Mg₃Sr₂ (Cmce, no. 64)
functional: DFT-r2SCAN
width of hyperbolic range: 0.00 eV
mean interband ε2 from 800 to 2500 nm: 35

IrLa₃S₂ (I4/mmm, no. 139)
functional: r²SCAN+rVV10
interband ε2 (0.5 eV): 25
interband ε2 (0.75 eV): 12
interband ε2 (1 eV): 6.9
interband ε2 (1.25 eV): 3.9
interband ε2 (1.5 eV): 4.2
interband ε2 (2 eV): 6.3

InCu₂Te₃ (Cc, no. 9)
functional: r²SCAN+rVV10
energy of formation: -0.2 eV/atom

Ca2MgTcO6 (P21/c)
functional: DFT-r2SCAN
states at the Fermi level: 0.16 per eV per atom

β-YB₃H₁₂
functional: DFT-r2SCAN
strongest infrared line: 2383 cm-1
strongest infrared line's intensity: 4624 km/mol
total infrared intensity: 9235 km/mol
highest polar longitudinal frequency: 2423 cm-1

B₅P₂AsBiSb (P1, no. 1)
functional: DD-RSH-CAM+SOC
theoretical band gap: 1.5 eV

Cs2CrTiS4 (Fddd)
functional: r²SCAN+rVV10
hole mass (along a): 2.2 m_e
hole mass (along b): 31 m_e

Ru₃Hf₂Sc (P3̄m1, no. 164)
functional: DFT-r2SCAN
reflectance (450 nm): 44 %
reflectance (550 nm): 48 %
reflectance (633 nm): 53 %
reflectance (650 nm): 54 %